Simulation summary

- Fe2Cr3O12 (space group No. 14): r²SCAN+U hole mass 6° off the bc-plane normal 27 mₑ, b-axis hole mass mh,b 30 mₑ, valence-band hole effective mass at an angle of 6° to c 47 mₑ
- Li6HfZr2N6 (space group No. 162): r2SCAN meta-GGA effective mass of holes in the a–b plane 0.45 mₑ, m*h,∥c 3.2 mₑ